Calculated properties

r2SCAN+U run on Cs2NiMnO4 (space group P2) finished: B_0 = 57 GPa
r2SCAN run on Mg₃PdO₂(BO₃)₂ (space group C2/m, No. 12) finished: C46 = -8.6 GPa
r2SCAN run on Zr₂IrZn (space group Amm2, No. 38) finished: minimum iridium–zinc bond distance d_min = 2.72 angstrom, minimum zirconium–iridium bond distance d_min = 2.75 angstrom
r2SCAN run on HfNiZn₅ (space group P4/mmm, No. 123) finished: (ρλ)_max (worst transport axis) = 14.0 ×10⁻¹⁶ Ω m²
r2SCAN+rVV10 run on MnSbS₂Br (space group C2/m, No. 12) (remark: without LO-TO splitting) finished: highest phonon wavenumber at q = 0 (without LO–TO splitting) = 325 cm-1
r2SCAN run on SrBON (space group P2₁/c, No. 14), T/K = 600 finished: frequency at 50% cumulative lattice thermal conductivity for 100 nm grains = 59 cm-1, frequency at 90% cumulative lattice thermal conductivity for 100 nm grains = 177 cm-1
r2SCAN with HSE06 band edges run on Bi₁₀O₁₂(SeO₄)₃ (space group C2, No. 5), nitrogen substituting for oxygen (N_{O}), 4c position, (x, y, z) = (0.17, 0.74, 0.97), μ_i fixed by equilibrium with the crystal's decomposition products finished: energy of defect formation with the Fermi level at the gap centre = 3.99 eV
r2SCAN with HSE06's shift run on non-crystalline As₂₂Se₄₀Te₃₈ (remark: a learned potential made the glass; this method failed a lab check: Tauc gap, between like materials) finished: theoretical E_Tauc = 0.942 eV
PBEsol run on Fe₂Ga₃ (space group P3̄m1, No. 164) finished: net magnetic moment μ = 0.8 μB per atom
r2SCAN run on cubic aluminium arsenide, beryllium substituting for aluminum neighboring an aluminum monovacancy (Be_{Al}–V_{Al}) (remark: Be_Al–v_Al can rearrange into a lower defect; v_Al can rearrange into a lower defect) finished: association energy (energy cost of separating the pair) for (Be_{Al}-V_{Al}) (q = -2) from Be_{Al} (q = -1) + V_{Al} (q = -1) = -0.18 eV, association energy (energy cost of separating the pair) for (Be_{Al}-V_{Al}) (q = -3) from Be_{Al} (q = -1) + V_{Al} (q = -2) = -0.45 eV, association energy (energy cost of separating the pair) for (Be_{Al}-V_{Al}) (q = -4) from Be_{Al} (q = -1) + V_{Al} (q = -3) = -1.11 eV
r2SCAN+rVV10 with HSE06 band edges run on BiS2 (space group C2/m), O on S's site, site 4i at 0.16 0 0.84, in the growth that favours it most finished: energy of defect formation with the Fermi level at the gap centre = 0.86 eV
r2SCAN run on Pd₂Pt₃ (space group I4/mmm, No. 139) finished: (ρλ)_max (worst transport axis) = 5.96 ×10⁻¹⁶ Ω m², spin polarization of the current = -4 %
r2SCAN+rVV10 run on P-4m2 AlInAs2(100) [zincblende (110)] on Fd-3m Ge(110) (remark: not checked against measurements) finished: valence band offset ΔE_v (positive if lower in Ge) = -0.76 eV, conduction band offset ΔE_c (positive if lower in Ge) = 0.01 eV
r2SCAN run on Ba₂Pd₆ZnP (space group R3̄m, No. 166) finished: lightness (L*) = 76, CIELAB a* (+ red, − green) = 2, b* = -1, C* = 2
r2SCAN + spin-orbit coupling run on KTl (space group P6₃/mmc, No. 194) (remark: The undoped crystal's own electrons and holes change the coefficient by 10 μV/K or more up to 10²⁰ per cm³ at 300 K, up to 10²⁰ at 600 K and up to 10²⁰ at 900 K, and the second set's often at heavier doping and lower temperature too. Those values, of which some even have their sign reversed, hang on the overlap, and on giving electrons and holes the same relaxation time. r2SCAN can close a real gap) finished: Seebeck coefficient S of the undoped material at 300 K = 25 uV/K, Seebeck coefficient S of the undoped material at 600 K = 10 uV/K
LDA run on KLiO (space group P4/nmm, No. 129) finished: volume per atom = 12 Å³/atom
r2SCAN run on gallium orthovanadate (space group C2/m, No. 12) finished: constant-volume specific heat capacity at 298 K = 0.588 kJ/(kg K)
Stillinger-Weber (force field) run on Cd7ZnTe8 (space group P3m1) finished: isotropic shear modulus μ (Hill approximation) = 19.93 GPa, Hill-averaged Young's modulus = 51.98 GPa, elastic stiffness c11 = 73.90 GPa, elastic stiffness c12 = 32.15 GPa, elastic stiffness c13 = 28.03 GPa, elastic stiffness c33 = 73.74 GPa
r2SCAN+rVV10 with HSE06 band edges run on Rb₂Hg₂SnTe₄ (space group C2/m, No. 12), tin monovacancy (V_{Sn}) (remark: further charges may be stable) finished: transition level ε(−1/−2) measured from the VBM = 0.09 eV, transition level ε(−1/−2) measured down from the CBM = 0.66 eV
r2SCAN+rVV10 with HSE06 band edges run on Te₂SeO₇ (space group Pmn2₁, No. 31), interstitial tellurium (Teᵢ), atomic chemical potentials pinned by the products of host decomposition (remark: further charges may be stable) finished: formation energy (charge +2, Fermi level at VBM) = -1.24 eV, formation energy (charge 0, Fermi level at VBM) = 3.39 eV
HSE06 + spin-orbit coupling run on CsCl-type barium monotelluride, free holes finished: S at carrier concentration 1e+18 cm⁻³ and T = 600 K = 586 uV/K, S at carrier concentration 1e+19 cm⁻³ and T = 600 K = 390 uV/K, S at carrier concentration 1e+20 cm⁻³ and T = 600 K = 209 uV/K, S at carrier concentration 1e+21 cm⁻³ and T = 600 K = 85 uV/K
r2SCAN run on Ca₂PdAs (space group P2₁/m, No. 11) finished: unscreened Drude ħω_p = 2.19 eV, smallest principal value of unscreened ħω_p = 1.23 eV, lowest bulk plasmon energy = 12.71 eV, opaque-surface solar absorptance α_sol = 60 %, fraction of daylight transmitted by a 10-nm-thick film = 30 %, width of the energy range where the principal components of Re ε differ in sign = 0.11 eV
HISS run on Hf₂ZrC₂ (space group R3̄m, No. 166), niobium substituting for zirconium (Nb_{Zr}), 1 in every 7 substituted finished: near-Fermi-level density of states (DOS, window half-width ≈ 0.4 eV) = 0.379 states/eV per atom
r2SCAN run on TaW (space group Cmme, No. 67) finished: volume per atom = 17 Å³/atom
r2SCAN run on CaMnTa₂N₄ (space group Cmcm, No. 63) finished: average QTAIM charge of Ca = 1.47 e, average QTAIM charge of Mn = 1.03 e, average QTAIM charge of Ta = 2.21 e, average QTAIM charge of N = -1.73 e
r2SCAN run on Sc3FeCo2 (space group P4/mmm) finished: reflectance at 450 nm = 49 %, reflectance at 550 nm = 45 %, reflectance at 633 nm = 42 %, reflectance at 650 nm = 43 %
r2SCAN run on Ca2RhAl3 (space group P63/mmc) finished: B_0 = 77 GPa
r2SCAN+rVV10 run on Ti₂Se₂S (space group R3̄m, No. 166) finished: plasma frequency ω_p = 3.01 eV, rms electron group velocity at E_F = 4.10 ×10⁵ m/s, interconnect figure of merit ρλ = 23.3 ×10⁻¹⁶ Ω m², minimum plasma frequency = 1.60 eV, highest plasma frequency ω_p in any direction = 3.51 eV, ρ_0λ along the best axis = 17.4 ×10⁻¹⁶ Ω m²
r2SCAN run on ZrAgZn17 (space group R3m) finished: unscreened Drude ħω_p = 3.50 eV, smallest principal value of unscreened ħω_p = 3.22 eV, lowest bulk plasmon energy = 12.42 eV, localised surface plasmon Q factor (−ε_1/ε_2) for 633 nm light = 0.06, opaque-surface solar absorptance α_sol = 33 %, fraction of daylight transmitted by a 10-nm-thick film = 11 %
r2SCAN run on LaBi₂O₄Cl (space group P4/mmm, No. 123), (001) biaxial strain, ε = +1% finished: strong optical absorption onset E_onset at 10 μm⁻¹ = 3.722 eV, optical reflectivity at a wavelength of 589 nm = 18.02 %, n at 589 nm = 2.474, extinction coefficient at 589 nm = 0.050, n at 193 nm = 2.443, extinction coefficient at 193 nm = 1.839
phonons alone in PBEsol, with the spins held in order, at 300 K run on Ni₈Pd (space group I4/mmm, No. 139) finished: resistivity due to electron-phonon scattering at 300 K = 2.09 μΩ-cm, phonon-limited electron MFP at 300 K = 63.1 nm
r2SCAN with hybrid band edges run on a-Y₀.₇Ga₀.₃O₁.₅ deposited on GaN (remark: a learned potential made the glass) finished: hole barrier height = 1.147 eV